Simulation summary

We ran PBEsol+DMFT on D019 MoCo3 and found that its electronic specific heat coefficient Cel/T is 19.408 mJ/(mol K²). We ran DFT-r2SCAN on CoZr6Cl15 (Im-3m) and found that its S_vib(50 K) is 77 J/(mol K), its S_vib(100 K) is 238 J/(mol K), its S_vib(200 K) is 515 J/(mol K), its S_vib(298 K) is 711 J/(mol K), its S_vib(600 K) is 1078 J/(mol K) and its S_vib(1000 K) is 1355 J/(mol K). When Sc2P (Pnma) is calculated with DFT-r2SCAN, the energy above the hull (EAH) is 56 meV atom⁻¹, the energy of cohesion is 4.95 eV atom⁻¹, the DOS at the Fermi level is 0.67 per eV per atom, the unrenormalized Sommerfeld coefficient γ0 is 4.74 mJ/(mol K²) and the ρ is 3.59 g/cm³. When Sr2MnPt2 (Immm) is calculated with DFT-r2SCAN, the energy above the hull (EAH) is 15 meV atom⁻¹, the energy of cohesion is 4.38 eV atom⁻¹, the DOS at the Fermi level is 0.47 per eV per atom, the unrenormalized Sommerfeld coefficient γ0 is 5.60 mJ/(mol K²), the ρ is 8.59 g/cm³ and the formation energy per atom including spin-orbit coupling is -0.712 eV atom⁻¹. When TiPt5P (P4/mmm) is calculated with PBEsol+DMFT, the electronic specific heat coefficient Cel/T is 11.081 mJ/(mol K²). We ran DFT-r2SCAN on VMo2B4 (Immm) and found that its energy above the hull (EAH) is 24 meV atom⁻¹, its energy of cohesion is 6.42 eV atom⁻¹, its DOS at the Fermi level is 0.34 per eV per atom, its unrenormalized Sommerfeld coefficient γ0 is 5.67 mJ/(mol K²) and its ρ is 7.34 g/cm³. We ran DFT-r2SCAN on Zr5Ga2C3 (R-3m) and found that its energy above the hull (EAH) is 16 meV atom⁻¹, its energy of cohesion is 6.58 eV atom⁻¹, its DOS at the Fermi level is 0.26 per eV per atom, its unrenormalized Sommerfeld coefficient γ0 is 6.2 mJ/(mol K²) and its ρ is 6.46 g/cm³. We ran DFT-r2SCAN on Pb-alloyed AgIn (Pb site fraction 4/10 on the In sublattice) (remark: it fails the test of stability) and found that its reaction volume change ΔV/V0 (elements → compound) is -1.35 %, its ΔHf is 0.0464 eV/atom and its energy above the convex hull of competing phases is 0.089 eV/atom.